Calculated properties

Compound & Symmetry & Case & Functional & Result \\
\hline
Se8 Sn3 Te1 & R-3m, No. 166 & 119Sn Mössbauer parameters & r2SCAN+rVV10 & isomer shift against CaSnO3 or SnO2 (Sn) 1.37 mm/s; quadrupole splitting (Sn) 0.03 mm/s; field gradient Vzz (Sn) -0.29 ×10²¹ V/m² \\
Sn1 Zn3 & P-1, No. 2 & 119Sn Mössbauer parameters & DFT (r2SCAN) & isomer shift against CaSnO3 or SnO2 (Sn) 2.30 mm/s; quadrupole splitting (Sn) 0.89 mm/s; field gradient Vzz (Sn) -10.4 ×10²¹ V/m²; field gradient's asymmetry (Sn) 0.43 \\